DFT results

formula & symmetry & system & observed & theory & remark & result \\
\hline
BaCaSbH & P-6m2, #187 & - & - & DFT-LDA & - & mean atomic volume 26.5 Å³ per atom \\
K$_{3}$HgPb$_{4}$ & Pmmn, #59 & - & - & r2SCAN meta-GGA & - & formation energy -0.29 eV atom⁻¹ \\
MgNiPdSn & F-43m, #216 & - & - & r2SCAN meta-GGA & - & unscreened Drude ħω_p 6.88 eV; position of the lowest plasmon resonance 14.59 eV; solar absorptance of an opaque sample 38 %; VLT (10 nm film) 39 %; average interband contribution to Im(ε) in the 800–2500 nm range 4.1 \\
Mn$_{2}$VGe & I4/mmm, #139 & double counting: fixed, bands: pbesol, kelvin: 600 & - & PBEsol+DMFT at 600 K with a fixed double counting & - & percentage of magnetic-ion-derived states at the poorer edge of the DMFT gap E$_{g}$, reported as 0 if E$_{g}$ is zero or set by a wide band 0.00 % \\
a-Si$_{40}$N$_{40}$O$_{20}$ (at.%) & - & vacant O site (Va$_{O}$), avg. over sites & - & HSE06 hybrid DFT & this method missed its lab check in oxides; a learned potential made the glass; only 6 of 12 sites gave a value & vertical transition level (+1 → +2), depth below the conduction band minimum 5.23 eV \\
Ca$_{5}$Au$_{4}$Bi & P4/mmm, #123 & - & - & r2SCAN meta-GGA & - & ε$_{2}$ at 3 eV excluding the intraband (Drude) term 5.8; ε$_{2}$ at 5 eV excluding the intraband (Drude) term 5.2 \\
Fe$_{2}$F$_{5}$·2H$_{2}$O & C2/c, #15 & - & - & r2SCAN+U & - & single-axis rms displacement u$_{rms}$ (Fe, 0 K) 0.043 Å; single-axis rms displacement u$_{rms}$ (O, 0 K) 0.079 Å; single-axis rms displacement u$_{rms}$ (H, 0 K) 0.153 Å; single-axis rms displacement u$_{rms}$ (F, 0 K) 0.068 Å \\
I41/amd TiO2(112) on Pm-3m SrTiO3(100) & - & - & - & r2SCAN+rVV10 & - & work of separation 1.53 J/m²; minimum interfacial distance 1.84 Å; potential step due to the interface dipole 1.26 eV \\
Sr$_{3}$Ga$_{2}$As$_{4}$ & C2/c, #15 & - & density = 4.847 g/cm³ (single crystal, 200 K, calculated from X-ray cell) & r2SCAN+rVV10 & - & G-modulus 29.1 GPa; Young modulus 73.0 GPa; lateral contraction ratio ν 0.25; calculated density 4.86 g/cc; bulk modulus 49.1 GPa; A^U 0.48 \\
Y$_{6}$GeAs$_{2}$Te$_{3}$ & C2/m, #12 & - & - & r2SCAN+rVV10 & metallic, and in good metals electrons carry most of the heat & Pugh's ratio B/G 1.54; longitudinal wave velocity 4.80 km s⁻¹; shear-wave speed c$_{s}$ 2.83 km s⁻¹; mean acoustic wave velocity 3.14 km s⁻¹; T$_{Debye}$ 312 K; κ$_{ph}$,min 0.65 W/mK \\
podlesnoite (BaCa$_{2}$(CO$_{3}$)$_{2}$F$_{2}$) & - & F on the O site (F$_{O}$), site multiplicity 16, Wyckoff letter h, frac. coords 0.2 0.16 0.13 & - & r2SCAN with HSE06 band edges & - & (-1/+1) transition level above the valence band 3.56 eV; (-1/+1) transition level below the conduction band 3.22 eV \\
ScHf$_{4}$TaGe$_{4}$ & P4/m, #83 & - & - & r2SCAN meta-GGA & - & elastic constant C$_{16}$ -5.6 GPa \\